First-principles data

Zr3TaV8 intermetallic (#160) was studied in r2SCAN meta-GGA, where its ⟨q_Bader⟩(Zr) equals 1.04 e, its ⟨q_Bader⟩(Ta) equals -0.10 e and its ⟨q_Bader⟩(V) equals -0.38 e. the strontium iron fluoride SrFeF5 (#8) was studied in r2SCAN+U, where its site-averaged Fe spin moment (incl. induced contributions) equals 5 μB. SrAl2Si2 (P63/mmc) was studied in r2SCAN meta-GGA, where its electric field gradient (EFG) Vzz at strontium nuclei equals -3.22 ×10²¹ V/m², its electric field gradient asymmetry η at the strontium nucleus equals 0.00, its Sr quadrupolar coupling constant CQ (absolute value) equals 23.8 MHz, its highest Sr NQR frequency equals 3.96 MHz, its electric field gradient (EFG) Vzz at aluminum nuclei equals 0.18 ×10²¹ V/m² and its electric field gradient asymmetry η at the aluminum nucleus equals 0.00. Ba2SrZrAl2O9 (#164) was studied in HSE06 hybrid DFT, where its average volume per atom equals 12.5 Å³ per atom. PdCu2Al intermetallic (#216) was studied in HSE06 hybrid DFT, where its lowest optical-branch frequency at the BZ center (negative for an imaginary mode) equals 141.9 cm-1. Within r2SCAN+rVV10, the RbF(100)/RbAu(110) interface is found to have a work of separation of 0.339 J m-2, a shortest film–substrate distance of 2.86 Å and an interfacial dipole of -0.625 eV. Within r2SCAN meta-GGA, a (21-31)-oriented surface of KPd3Hg2 intermetallic (#191) is found to have a WF of 3.83 eV. (NH4)2Zn2P6O18·8H2O (#2) was studied in r2SCAN+rVV10, where its C44 equals 21.6 GPa, its C55 equals 15.3 GPa, its C66 equals 15.5 GPa, its C14 equals 0.6 GPa, its C15 equals 1.5 GPa and its C16 equals 10.1 GPa. Within r2SCAN meta-GGA, Ti2FeNiRh2Al2 (#115) is found to have a plasma frequency of 3.53 eV, an rms Fermi velocity ⟨v_F²⟩^(1/2) of 3.72 ×10⁵ m/s, a resistivity–mean free path product (ρλ) of 15.1 ×10⁻¹⁶ Ω m², a lowest free-carrier plasma energy of 2.84 eV, an ωp,max of 3.83 eV and a product of bulk resistivity and mean free path (ρ0λ) along the optimal axis of 12.5 ×10⁻¹⁶ Ω m². the potassium gallium silicide KGaSi (#194) was studied in DFT-LDA, where its lowest optical-branch frequency at the BZ center (negative for an imaginary mode) equals 52.48 cm-1. The hafnium vacancy next to silicon replacing hafnium (V_Hf–Si_Hf) in hafnium oxide HfO2 (#29) was studied in HSE06 hybrid DFT (remark: Si_Hf–v_Hf(-4) may not be converged; shallow levels aren't counted), where its q_min (most negative stable charge) equals -4 e. the barium yttrium platinum oxide BaY2PtO5 (#127) was studied in r2SCAN meta-GGA, where its E_above_hull equals 8 meV/atom, its atomization energy per atom equals 6.31 eV per atom, its density equals 7.78 g/cc and its heat of formation with spin-orbit effects included equals -2.954 eV per atom. Within CAM-B3LYP, Ba6Al4(B6O13)(B6O14)(BO3)2 (P-1) (on the r2SCAN structure) is found to have a calculated minimum direct energy gap of 9.40 eV. a Ta2AlC(0001) contact on MnTe(10-12), fit 2 was studied in r2SCAN+rVV10 with HSE06 band edges (remark: this method failed a lab check: a barrier's change between two metals on one substrate), where its electron injection barrier equals 0.331 eV and its hole injection barrier equals 0.734 eV. Within r2SCAN meta-GGA, LaCeAg2O2Se2 (#99) is found to have an E_above_hull of 15 meV/atom, an atomization energy per atom of 5.24 eV per atom and a density of 7.16 g/cc. the barium lithium silver phosphide Ba4Li3AgP4 (#44) was studied in AM05, where its mh* (harmonic average over directions) equals 0.308 m₀. Within r2SCAN meta-GGA, RbAu(IO3)4 (C2) is found to have a C11 of 49.1 GPa, a C12 of 10.7 GPa, a C13 of 8.8 GPa, a C22 of 26.3 GPa, a C23 of 15.4 GPa and a C33 of 51.5 GPa. amorphous Hf80Y11Ti9 oxide was studied in r2SCAN+rVV10 (remark: a learned potential made the glass; this method failed its lab check; its conductivities tend to be low), where its 100 K thermal conductivity by the Allen-Feldman (AF) method equals 0.412 W/(m·K), its 150 K thermal conductivity by the Allen-Feldman (AF) method equals 0.571 W/(m·K), its 200 K thermal conductivity by the Allen-Feldman (AF) method equals 0.693 W/(m·K), its 250 K thermal conductivity by the Allen-Feldman (AF) method equals 0.782 W/(m·K), its 400 K thermal conductivity by the Allen-Feldman (AF) method equals 0.925 W/(m·K) and its 500 K thermal conductivity by the Allen-Feldman (AF) method equals 0.970 W/(m·K). Within r2SCAN meta-GGA, Tl6Si2O7 (#147) is found to have a density of states effective mass for electrons of 0.46 m₀, a 300 K effective density of conduction-band states NC of 7.9e+18 cm⁻³, an energy separation to the next conduction band of 0.39 eV, an effective mass (holes) of 1.1 m₀, a density of states effective mass of holes of 2.0 m₀ and an effective density of states for holes at T = 300 K of 6.8e+19 cm⁻³. Within r2SCAN+rVV10, C10H13ClN2O3S (P21) is found to have a formation energy from the elements of -0.29 eV per atom. ScTiCo4Al2 intermetallic (#123) was studied in r2SCAN meta-GGA, where its plasma frequency equals 3.88 eV, its rms Fermi velocity ⟨v_F²⟩^(1/2) equals 5.56 ×10⁵ m/s, its resistivity–mean free path product (ρλ) equals 18.9 ×10⁻¹⁶ Ω m², its lowest free-carrier plasma energy equals 3.38 eV, its ωp,max equals 4.73 eV and its product of bulk resistivity and mean free path (ρ0λ) along the optimal axis equals 12.9 ×10⁻¹⁶ Ω m². MgSnAsSb (#160) was studied in r2SCAN meta-GGA, where its mh* (harmonic average over directions) equals 0.137 m₀. the indium bismuth antimonide In14BiSb (#38) was studied in r2SCAN meta-GGA, where its In 5s orbital occupancy per atom equals 1.3, its EF-referenced center of mass of the occupied In 5s partial DOS equals -4.84 eV, its In 5p orbital occupancy per atom equals 1.7, its EF-referenced center of mass of the occupied In 5p partial DOS equals -3.38 eV, its Bi 6s orbital occupancy per atom equals 1.8 and its EF-referenced center of mass of the occupied Bi 6s partial DOS equals -10.76 eV. Within r2SCAN+rVV10 shifted to the HSE06 gap, NaC3H2O3N3·H2O (#2) is found to have an E_onset (direct absorption, α = 1/μm) of 6.17 eV, a calculated absorption onset relative to the band gap of 0.00 eV, an E_onset (direct absorption, α = 10/μm) of 6.19 eV, an α_dir(589 nm) of 0.00 per μm and a limiting efficiency of a 0.5-micrometre-thick solar cell based on the direct absorption spectrum of 0.0 %.